Calculated properties

According to rVV10, NiNb2S4Se2 in #12 (remark: without LO-TO splitting) has a maximum zone-center phonon frequency (no LO-TO splitting) of 369 cm-1.